First-principles data

formula & space group & theory & remark & result \\
\hline
ZrSiCSn & P3m1, #156 & PBE & doubtful: the cell's symmetry or starting geometry may have kept it from a lower structure & cell volume (4 atoms) 77.30 Å³ \\
Pt$_{9}$MnZr$_{2}$ & P4/mmm, #123 & BEEF-vdW & - & cell volume (12 atoms) 196.8 Å³ \\
PbSi5C6 & P31m & WC & - & cell volume 136.9 Å³; number of formula units Z 1 \\
SnAgMg & F$\bar{4}$3m, #216 & LDA & - & cell volume (Z = 4) 257.5 Å³ \\
Heusler Co$_{2}$FeGe & Fm$\bar{3}$m, #225 & r2SCAN & - & cell volume (Z = 4) 185.4 Å³ \\
Rb$_{2}$I$_{2}$BrCl & Cm, #8 & r2SCAN & - & cell volume 525.3 Å³; number of formula units Z 2 \\
SLAO (SrLaAlO$_{4}$) & I4mm, #107 & HSE06 & - & cell volume (Z = 2) 176.3 Å³ \\
W3Ti & Pmm2 & r2SCAN+rVV10+SOC & - & cell volume (Z = 2) 128.1 Å³ \\
orthorhombic K2Pd3PaS6 & Fmmm, no. 69 & r2SCAN & - & cell volume 2322 Å³; number of formula units Z 8; volume per atom 24.19 Å³ \\
Pd$_{2}$CoSc$_{3}$ & P4/mmm, #123 & r2SCAN & - & cell volume 103.0 Å³; number of atoms in the cell 6 \\
In$_{6}$TeS$_{3}$Se$_{2}$ & Cm, #8 & r2SCAN+D3(BJ) & - & cell volume (Z = 2) 699.6 Å³ \\
NiRuMoW & Pmm2, #25 & PBEsol & - & cell volume (Z = 1) 54.81 Å³ \\